First-principles data

| Compound | Symmetry | Theory | Result |
|---|---|---|---|
| tetragonal thallium monosulfide | I4/mcm | B3LYP | volume of the conventional unit cell (Z = 8) 476.2 Å³ |
| VAl3C3 | R3m | GGA-PBEsol | volume of the conventional unit cell (hexagonal axes, Z = 3) 239.8 Å³; volume per atom 11.42 Å³ |
| schiavinatoite (BNbO4) | - | GGA-PBEsol | volume of the conventional unit cell (Z = 4) 212.0 Å³ |
| CdSiP2 | I-42d | PET-OMat-S (machine-learned potential) | cell volume 346.7 Å³; number of atoms in the cell 16 |